We ran r²SCAN+rVV10 with HSE06 band edges on Ba on the Ca site in BaCaZnP2 (Cmc21) (optimal growth conditions for forming the defect) and found that its defect formation energy with EF halfway between the VBM and CBM is 0.91 eV. When SrNi4In (F-43m) is calculated with r²SCAN, the ε2 at 3 eV excluding the intraband (Drude) term is 8.0 and the ε2 at 5 eV excluding the intraband (Drude) term is 6.2. When N vacancy in C10H16N2O7 (P1) (site 1a at 0.05 0.52 0.8) is calculated with r²SCAN+rVV10 with HSE06 band edges, the (0/+1) level relative to the valence band maximum is 0.65 eV, the (0/+1) level's depth below the conduction band minimum is 3.49 eV, the (-1/0) level relative to the valence band maximum is 2.74 eV and the (-1/0) level's depth below the conduction band minimum is 1.40 eV. We ran r²SCAN+U on Gd2MnCrO6 (P21/c) and found that its convex hull distance ΔE_hull is 23 meV atom⁻¹ and its crystal density is 7.54 g/cc. We ran r²SCAN+U on LiGaVO4 (C2/m) and found that its per-atom electron population of the occupied Ga(4s) states is 0.5, its VBM-referenced center of mass of the occupied Ga 4s partial DOS is -6.66 eV, its per-atom electron population of the occupied Ga(4p) states is 0.7, its VBM-referenced center of mass of the occupied Ga 4p partial DOS is -4.87 eV, its per-atom electron population of the occupied V(3d) states is 2.9 and its VBM-referenced center of mass of the occupied V 3d partial DOS is -3.51 eV. When h-BN (P63/mmc) (for T = 300 K) is calculated with r²SCAN+rVV10, the median group velocity vg of the heat carriers in the direction of maximum thermal conductivity is 9.9 km/s and the τ_median of heat carriers along the axis of largest κ is 7.5 ps. We ran HSE on a substitutional Pt impurity complexed with a Si interstitial in diamond cubic Si (Fd-3m) (remark: Pt_Si–Si_i(+1) has rearranged away from the named sites) and found that its total magnetisation (charge state +1) is 1 μ_B. We ran HSE on KCr5O8 (C2/m) and found that its calculated electronic band gap is 4.27 eV. When TaCu3 (Pm-3m) is calculated with rev-vdW-DF2, the wavenumber of the lowest-lying optical phonon at the Brillouin zone centre (negative if imaginary) is 101.5 cm-1. We ran r²SCAN shifted to the HSE06 gap on Cs2Hg3F8 (C2/m) and found that its direct optical absorption onset E_onset at 1 μm⁻¹ is 4.58 eV, its calculated optical absorption onset relative to Eg is 0.78 eV, its direct optical absorption onset E_onset at 10 μm⁻¹ is 5.72 eV, its linear absorption coefficient (direct transitions, 589 nm) is 0.00 per μm and its theoretical maximum power conversion efficiency of a 0.5 μm thick solar cell from direct absorption is 0.0 %. We ran HSE on a (10-1) slab of La3AlCrS7 (P21) (terminated by S over S and La, from the bulk band edges) and found that its surface IP is 5.43 eV. We ran r²SCAN with HSE06 band edges on Ge incorporated on the P sublattice in Cu2P7 (C2/m) (Wyckoff 8j, (x, y, z) = (0.12, 0.34, 0.17), defect E_f minimized over growth conditions) and found that its defect formation energy with EF halfway between the VBM and CBM is 0.44 eV. We ran r²SCAN+U on K3Sc3MoO8 (C2/m) and found that its formation energy per atom is -2.91 eV/atom. We ran r²SCAN with HSE06 band edges on a Zr3Si2 contact on β-Ga2O3 (001) (remark: this method failed its lab check) and found that its n-type Schottky barrier is -0.10 eV and its p-type Schottky barrier is 4.28 eV. When the (011) surface of Sr3La5Mn4Ta4O24 (P1) is calculated with r²SCAN, the E_surf is 1.06 J/m^2. We ran GGA-PBEsol on ZnV2O6 (C2) (-0.75% biaxial strain in the (100) plane) and found that its wavenumber of the lowest-lying optical phonon at the Brillouin zone centre (negative if imaginary) is 44.59 cm-1, its mean high-frequency relative permittivity is 4.741 and its direction-averaged n(0) is 2.178. We ran r²SCAN on SrCaIr2N2 (P-4m2) and found that its elastic shear modulus is 59.2 GPa, its tensile modulus is 153 GPa, its Poisson's ratio is 0.29, its crystal density is 8.52 g/cc, its inverse volume compressibility is 103 GPa and its universal anisotropy factor AU is 3.9. When Lu2S (P4/nmm) is calculated with SG4, the average volume per atom is 22.6 Å³/atom. When the (010) surface of ScV2O6 (Cm) (ending in ScV2O6 over ScV2O6, from the bulk band edges) is calculated with HSE, the surface electron affinity (EA) is 4.78 eV. We ran r²SCAN on LaYMg2 (P4/mmm) and found that its spectral width of the indefinite-permittivity range is 0.00 eV and its average interband dielectric loss factor ε″ over the 800–2500 nm band is 35. We ran PET-OMat-S (machine-learned potential) on Co2CuNi2Al5 (Amm2) and found that its bulk elastic modulus is 155 GPa. When 1T-VSe2 is calculated with r²SCAN+rVV10, the total magnetic moment per atom is 0.36 μB per atom. We ran GGA-PBEsol on AlInB2PAs3 (Cm) and found that its formation energy per atom is 0.05 eV/atom. When BSF (P21/m) is calculated with GW (G0W0 from PBE), the calculated smallest direct gap is 5.395 eV. When BaMg2Zn4 (I4/mmm) is calculated with r²SCAN, the total magnetic moment per atom is 0.00 μB per atom. When Ba4TeSe3 (R-3m) is calculated with r²SCAN, the wavenumber of the lowest-lying optical phonon at the Brillouin zone centre (negative if imaginary) is 46.29 cm-1, the mean high-frequency relative permittivity is 4.930, the direction-averaged n(0) is 2.220 and the optical anisotropy Δn (ne − no) is -0.005. When Ti4AlGeC2 (P-6m2) is calculated with r²SCAN, the ε2 at 3 eV excluding the intraband (Drude) term is 14 and the ε2 at 5 eV excluding the intraband (Drude) term is 11. When ScGaTe3 (Pnma) is calculated with r²SCAN+rVV10 shifted to the HSE06 gap, the calculated optical absorption onset relative to Eg is 0.33 eV, the direct optical absorption onset E_onset at 10 μm⁻¹ is 2.03 eV, the linear absorption coefficient (direct transitions, 589 nm) is 12 per μm and the theoretical maximum power conversion efficiency of a 0.5 μm thick solar cell from direct absorption is 23.9 %. When Rb2LiUS4 (P2/m) is calculated with r²SCAN+rVV10 shifted to the HSE06 gap, the calculated optical absorption onset relative to Eg is 0.36 eV, the direct optical absorption onset E_onset at 10 μm⁻¹ is 3.35 eV, the linear absorption coefficient (direct transitions, 589 nm) is 0.00 per μm and the theoretical maximum power conversion efficiency of a 0.5 μm thick solar cell from direct absorption is 7.2 %. We ran r²SCAN on YMgPt2Ga2 (P-3m1) and found that its stiffness coefficient c11 is 218 GPa, its stiffness coefficient c12 is 123 GPa, its stiffness coefficient c13 is 77.5 GPa, its stiffness coefficient c33 is 112 GPa, its stiffness coefficient c44 is 32.2 GPa and its stiffness coefficient c14 is 7.7 GPa. We ran r²SCAN on AgPt2S4 (Fd-3m) and found that its ε2 at 3 eV excluding the intraband (Drude) term is 11 and its ε2 at 5 eV excluding the intraband (Drude) term is 5.0. When Pb5S2Se3 (I4/mmm) is calculated with r²SCAN, the electron effective mass m* is 0.16 m0.